Computed values

Q: What does DFT (r2SCAN) give for Ta2NbC2 (space group R-3m) (face: (0 0 1))?
A: The minimum surface energy among terminations of the (001) plane is 2.75 J/m².